Crystal	Space group	Case	Functional	Remark	Result
ZnCl₂	P4₂/nmc, No. 137	mobile holes (h⁺)	HSE06 with spin–orbit coupling	-	Seebeck coefficient at 900 K and a carrier concentration of 1e+18 cm⁻³ 847 μV/K; Seebeck coefficient at 900 K and a carrier concentration of 1e+19 cm⁻³ 649 μV/K; Seebeck coefficient at 900 K and a carrier concentration of 1e+20 cm⁻³ 452 μV/K; Seebeck coefficient at 900 K and a carrier concentration of 1e+21 cm⁻³ 260 μV/K
ordered Sr₀.₂Ca₀.₈O	C2/m, No. 12	electrons as charge carriers	HSE06 with spin–orbit coupling	-	Seebeck coefficient at 900 K and a carrier concentration of 1e+18 cm⁻³ -667 μV/K; Seebeck coefficient at 900 K and a carrier concentration of 1e+19 cm⁻³ -469 μV/K; Seebeck coefficient at 900 K and a carrier concentration of 1e+20 cm⁻³ -274 μV/K; Seebeck coefficient at 900 K and a carrier concentration of 1e+21 cm⁻³ -105 μV/K
ordered Cu₂Cd₀.₅Zn₀.₅SnS₄	P4̄2m, No. 111	mobile holes (h⁺)	r2SCAN with spin–orbit coupling	The undoped crystal's own electrons and holes change the coefficient by 10 μV/K or more up to 10¹⁹ per cm³ at 600 K and up to 10²⁰ at 900 K, and the second set's often at heavier doping and lower temperature too. Those values, of which some even have their sign reversed, hang on the gap, and on giving electrons and holes the same relaxation time. r2SCAN usually makes a gap too narrow. HSE06 gives these bands a gap of 1.13 eV	Seebeck coefficient at 900 K and a carrier concentration of 1e+18 cm⁻³ -109 μV/K; Seebeck coefficient at 900 K and a carrier concentration of 1e+19 cm⁻³ 13 μV/K; Seebeck coefficient at 900 K and a carrier concentration of 1e+20 cm⁻³ 323 μV/K; Seebeck coefficient at 900 K and a carrier concentration of 1e+21 cm⁻³ 168 μV/K
beta-ZrI₂	-	electrons as charge carriers	r2SCAN with spin–orbit coupling	The undoped crystal's own electrons and holes change the coefficient by 10 μV/K or more up to 10¹⁸ per cm³ at 300 K, up to 10²⁰ at 600 K and up to 10²⁰ at 900 K, and the second set's often at heavier doping and lower temperature too. Those values hang on the gap, and on giving electrons and holes the same relaxation time. r2SCAN usually makes a gap too narrow. HSE06 gives these bands a gap of 0.65 eV	Seebeck coefficient at 900 K and a carrier concentration of 1e+18 cm⁻³ -37 μV/K; Seebeck coefficient at 900 K and a carrier concentration of 1e+19 cm⁻³ -53 μV/K; Seebeck coefficient at 900 K and a carrier concentration of 1e+20 cm⁻³ -176 μV/K; Seebeck coefficient at 900 K and a carrier concentration of 1e+21 cm⁻³ -150 μV/K
Ca2GaTaO6	P21/c	electrons	r2SCAN with spin–orbit coupling	-	Seebeck coefficient at 900 K and a carrier concentration of 1e+18 cm⁻³ -805 μV/K; Seebeck coefficient at 900 K and a carrier concentration of 1e+19 cm⁻³ -606 μV/K; Seebeck coefficient at 900 K and a carrier concentration of 1e+20 cm⁻³ -409 μV/K; Seebeck coefficient at 900 K and a carrier concentration of 1e+21 cm⁻³ -216 μV/K
CaAg₆F₈	R3̄, No. 148	electrons as charge carriers	r2SCAN with spin–orbit coupling	The undoped crystal's own electrons and holes change the coefficient by 10 μV/K or more up to 10¹⁸ per cm³ at 900 K, and the second set's often at heavier doping and lower temperature too. Those values hang on the gap, and on giving electrons and holes the same relaxation time. r2SCAN usually makes a gap too narrow. HSE06 gives these bands a gap of 2.36 eV	Seebeck coefficient at 900 K and a carrier concentration of 1e+18 cm⁻³ -528 μV/K; Seebeck coefficient at 900 K and a carrier concentration of 1e+19 cm⁻³ -361 μV/K; Seebeck coefficient at 900 K and a carrier concentration of 1e+20 cm⁻³ -176 μV/K
xenotime-type DyAsO₄	-	electrons as charge carriers	r2SCAN with spin–orbit coupling	-	Seebeck coefficient at 900 K and a carrier concentration of 1e+18 cm⁻³ -539 μV/K; Seebeck coefficient at 900 K and a carrier concentration of 1e+19 cm⁻³ -342 μV/K; Seebeck coefficient at 900 K and a carrier concentration of 1e+20 cm⁻³ -161 μV/K
ordered In₀.₇₅Ga₀.₂₅P	P4̄3m, No. 215	electrons as charge carriers	r2SCAN with spin–orbit coupling	-	Seebeck coefficient at 900 K and a carrier concentration of 1e+18 cm⁻³ -398 μV/K; Seebeck coefficient at 900 K and a carrier concentration of 1e+19 cm⁻³ -225 μV/K; Seebeck coefficient at 900 K and a carrier concentration of 1e+20 cm⁻³ -116 μV/K
SrMgSn	Pnma, No. 62	mobile holes (h⁺)	r2SCAN with spin–orbit coupling	The undoped crystal's own electrons and holes change the coefficient by 10 μV/K or more up to 10¹⁹ per cm³ at 300 K, up to 10²⁰ at 600 K and up to 10²⁰ at 900 K, and the second set's often at heavier doping and lower temperature too. Those values, of which some even have their sign reversed, hang on the overlap, and on giving electrons and holes the same relaxation time. r2SCAN can close a real gap. HSE06 gives these bands no gap	Seebeck coefficient at 900 K and a carrier concentration of 1e+18 cm⁻³ -45 μV/K; Seebeck coefficient at 900 K and a carrier concentration of 1e+19 cm⁻³ -37 μV/K; Seebeck coefficient at 900 K and a carrier concentration of 1e+20 cm⁻³ 36 μV/K; Seebeck coefficient at 900 K and a carrier concentration of 1e+21 cm⁻³ 67 μV/K
Cu₂CdSiSeS₃	Cm, No. 8	mobile holes (h⁺)	r2SCAN with spin–orbit coupling	The undoped crystal's own electrons and holes change the coefficient by 10 μV/K or more up to 10¹⁸ per cm³ at 900 K, and the second set's often at heavier doping and lower temperature too. Those values hang on the gap, and on giving electrons and holes the same relaxation time. r2SCAN usually makes a gap too narrow. HSE06 gives these bands a gap of 2.08 eV	Seebeck coefficient at 900 K and a carrier concentration of 1e+18 cm⁻³ 796 μV/K; Seebeck coefficient at 900 K and a carrier concentration of 1e+19 cm⁻³ 613 μV/K; Seebeck coefficient at 900 K and a carrier concentration of 1e+20 cm⁻³ 416 μV/K; Seebeck coefficient at 900 K and a carrier concentration of 1e+21 cm⁻³ 224 μV/K
GeP₂S₆	R3, No. 146	mobile holes (h⁺)	HSE06 with spin–orbit coupling	-	Seebeck coefficient at 900 K and a carrier concentration of 1e+18 cm⁻³ 823 μV/K; Seebeck coefficient at 900 K and a carrier concentration of 1e+19 cm⁻³ 624 μV/K; Seebeck coefficient at 900 K and a carrier concentration of 1e+20 cm⁻³ 426 μV/K; Seebeck coefficient at 900 K and a carrier concentration of 1e+21 cm⁻³ 226 μV/K
BaSrMgAsP	Cmc2₁, No. 36	mobile holes (h⁺)	HSE06 with spin–orbit coupling	-	Seebeck coefficient at 900 K and a carrier concentration of 1e+18 cm⁻³ 668 μV/K; Seebeck coefficient at 900 K and a carrier concentration of 1e+19 cm⁻³ 471 μV/K; Seebeck coefficient at 900 K and a carrier concentration of 1e+20 cm⁻³ 282 μV/K; Seebeck coefficient at 900 K and a carrier concentration of 1e+21 cm⁻³ 122 μV/K
dzharkenite (FeSe₂)	-	mobile holes (h⁺)	HSE06 with spin–orbit coupling	-	Seebeck coefficient at 900 K and a carrier concentration of 1e+18 cm⁻³ 862 μV/K; Seebeck coefficient at 900 K and a carrier concentration of 1e+19 cm⁻³ 667 μV/K; Seebeck coefficient at 900 K and a carrier concentration of 1e+20 cm⁻³ 470 μV/K; Seebeck coefficient at 900 K and a carrier concentration of 1e+21 cm⁻³ 277 μV/K
Ca₂LaSbO₆	P2₁/c, No. 14	electrons as charge carriers	r2SCAN with spin–orbit coupling	-	Seebeck coefficient at 900 K and a carrier concentration of 1e+18 cm⁻³ -686 μV/K; Seebeck coefficient at 900 K and a carrier concentration of 1e+19 cm⁻³ -489 μV/K; Seebeck coefficient at 900 K and a carrier concentration of 1e+20 cm⁻³ -300 μV/K; Seebeck coefficient at 900 K and a carrier concentration of 1e+21 cm⁻³ -148 μV/K
Y2Pt2O7	Fd-3m	electrons	r2SCAN with spin–orbit coupling	-	Seebeck coefficient at 900 K and a carrier concentration of 1e+18 cm⁻³ -709 μV/K; Seebeck coefficient at 900 K and a carrier concentration of 1e+19 cm⁻³ -511 μV/K; Seebeck coefficient at 900 K and a carrier concentration of 1e+20 cm⁻³ -314 μV/K; Seebeck coefficient at 900 K and a carrier concentration of 1e+21 cm⁻³ -133 μV/K
AgMg2F5	Cmcm	holes	r2SCAN with spin–orbit coupling	-	Seebeck coefficient at 900 K and a carrier concentration of 1e+18 cm⁻³ 827 μV/K; Seebeck coefficient at 900 K and a carrier concentration of 1e+19 cm⁻³ 628 μV/K; Seebeck coefficient at 900 K and a carrier concentration of 1e+20 cm⁻³ 430 μV/K; Seebeck coefficient at 900 K and a carrier concentration of 1e+21 cm⁻³ 229 μV/K
WO₃	Pbcm, No. 57	electrons as charge carriers	HSE06 with spin–orbit coupling	-	Seebeck coefficient at 900 K and a carrier concentration of 1e+18 cm⁻³ -634 μV/K; Seebeck coefficient at 900 K and a carrier concentration of 1e+19 cm⁻³ -437 μV/K; Seebeck coefficient at 900 K and a carrier concentration of 1e+20 cm⁻³ -246 μV/K; Seebeck coefficient at 900 K and a carrier concentration of 1e+21 cm⁻³ -90 μV/K
Ag₉BS₆	P1, No. 1	mobile holes (h⁺)	HSE06 with spin–orbit coupling	-	Seebeck coefficient at 900 K and a carrier concentration of 1e+18 cm⁻³ 717 μV/K; Seebeck coefficient at 900 K and a carrier concentration of 1e+19 cm⁻³ 567 μV/K; Seebeck coefficient at 900 K and a carrier concentration of 1e+20 cm⁻³ 370 μV/K; Seebeck coefficient at 900 K and a carrier concentration of 1e+21 cm⁻³ 181 μV/K
SrCdGe	Pnma, No. 62	mobile holes (h⁺)	r2SCAN with spin–orbit coupling	The undoped crystal's own electrons and holes change the coefficient by 10 μV/K or more up to 10²⁰ per cm³ at 300 K, up to 10²⁰ at 600 K and up to 10²¹ at 900 K, and the second set's often at heavier doping and lower temperature too. Those values, of which some even have their sign reversed, hang on the overlap, and on giving electrons and holes the same relaxation time. r2SCAN can close a real gap. HSE06 gives these bands no gap	Seebeck coefficient at 900 K and a carrier concentration of 1e+18 cm⁻³ -35 μV/K; Seebeck coefficient at 900 K and a carrier concentration of 1e+19 cm⁻³ -33 μV/K; Seebeck coefficient at 900 K and a carrier concentration of 1e+20 cm⁻³ -17 μV/K; Seebeck coefficient at 900 K and a carrier concentration of 1e+21 cm⁻³ 54 μV/K
CdZnSe2	P-4m2	electrons	r2SCAN with spin–orbit coupling	-	Seebeck coefficient at 900 K and a carrier concentration of 1e+18 cm⁻³ -366 μV/K; Seebeck coefficient at 900 K and a carrier concentration of 1e+19 cm⁻³ -182 μV/K; Seebeck coefficient at 900 K and a carrier concentration of 1e+20 cm⁻³ -63 μV/K
ZrSnO₄	Cmmm, No. 65	electrons as charge carriers	r2SCAN with spin–orbit coupling	-	Seebeck coefficient at 900 K and a carrier concentration of 1e+18 cm⁻³ -525 μV/K; Seebeck coefficient at 900 K and a carrier concentration of 1e+19 cm⁻³ -329 μV/K; Seebeck coefficient at 900 K and a carrier concentration of 1e+20 cm⁻³ -150 μV/K
columbite-type MgV₂O₆	Pbcn, No. 60	mobile holes (h⁺)	HSE06 with spin–orbit coupling	-	Seebeck coefficient at 900 K and a carrier concentration of 1e+18 cm⁻³ 790 μV/K; Seebeck coefficient at 900 K and a carrier concentration of 1e+19 cm⁻³ 591 μV/K; Seebeck coefficient at 900 K and a carrier concentration of 1e+20 cm⁻³ 394 μV/K; Seebeck coefficient at 900 K and a carrier concentration of 1e+21 cm⁻³ 202 μV/K
C₁₆H₁₆CdO₁₀S	C2, No. 5	mobile holes (h⁺)	HSE06 with spin–orbit coupling	The holes are so heavy that they may hop rather than move in bands, which the calculation assumes	Seebeck coefficient at 900 K and a carrier concentration of 1e+18 cm⁻³ 734 μV/K; Seebeck coefficient at 900 K and a carrier concentration of 1e+19 cm⁻³ 535 μV/K; Seebeck coefficient at 900 K and a carrier concentration of 1e+20 cm⁻³ 335 μV/K; Seebeck coefficient at 900 K and a carrier concentration of 1e+21 cm⁻³ 120 μV/K
ordered Hf₀.₅Ti₀.₅Se₂	P2/m, No. 10	mobile holes (h⁺)	HSE06 with spin–orbit coupling	-	Seebeck coefficient at 900 K and a carrier concentration of 1e+18 cm⁻³ 74 μV/K; Seebeck coefficient at 900 K and a carrier concentration of 1e+19 cm⁻³ 122 μV/K; Seebeck coefficient at 900 K and a carrier concentration of 1e+20 cm⁻³ 178 μV/K; Seebeck coefficient at 900 K and a carrier concentration of 1e+21 cm⁻³ 74 μV/K